Simulation summary

EAM (force field) run on Ni1 Pt2 (#225) finished: unit cell volume (12 atoms) = 176.5 Å³